Calculated properties

* Ti2TaZn (space group P4/mmm): r2SCAN ρλ figure of merit along the worst transport axis 14.7 ×10⁻¹⁶ Ω m²
* Co2Rh5Ir2 (space group C2/m): r2SCAN ρλ figure of merit along the worst transport axis 14.1 ×10⁻¹⁶ Ω m²
* SrZrBi2 (space group R-3m): r2SCAN+rVV10 ρλ figure of merit along the worst transport axis 77.5 ×10⁻¹⁶ Ω m²
* Sr3CuGa3 (space group C2/m): r2SCAN ρλ figure of merit along the worst transport axis 65.5 ×10⁻¹⁶ Ω m²
* Ni2NbSb (space group P63/mmc): r2SCAN ρλ figure of merit along the worst transport axis 57.9 ×10⁻¹⁶ Ω m²
* LaMg4Cu2 (space group P42/mnm): r2SCAN ρλ figure of merit along the worst transport axis 24.8 ×10⁻¹⁶ Ω m²
* Nb4GaC2N (space group P-6m2): r2SCAN ρλ figure of merit along the worst transport axis 22.9 ×10⁻¹⁶ Ω m²
* CaIn2Sb2 (space group R-3m): r2SCAN+rVV10 ρλ figure of merit along the worst transport axis 401 ×10⁻¹⁶ Ω m²
* LaRhPt2Ga4 (space group R-3m): r2SCAN ρλ figure of merit along the worst transport axis 37.3 ×10⁻¹⁶ Ω m²
* HfTiNi2Cu2Ga2 (space group P-4m2): r2SCAN ρλ figure of merit along the worst transport axis 19.7 ×10⁻¹⁶ Ω m²
* Ca2Ir4GaGe3 (space group P-4m2): r2SCAN ρλ figure of merit along the worst transport axis 31.6 ×10⁻¹⁶ Ω m²
* Sr2Ag3GaSn4 (space group P-4m2): r2SCAN ρλ figure of merit along the worst transport axis 107 ×10⁻¹⁶ Ω m²
* Hf2Ti3As2 (space group C2/m): r2SCAN ρλ figure of merit along the worst transport axis 40.2 ×10⁻¹⁶ Ω m²
* Hf2ZnGe4 (space group Cmcm): r2SCAN ρλ figure of merit along the worst transport axis 90.7 ×10⁻¹⁶ Ω m²
* Y2PS (space group R-3m): r2SCAN ρλ figure of merit along the worst transport axis 17.3 ×10⁻¹⁶ Ω m²
* CaPd3Si2 (space group C2/m): r2SCAN ρλ figure of merit along the worst transport axis 42.5 ×10⁻¹⁶ Ω m²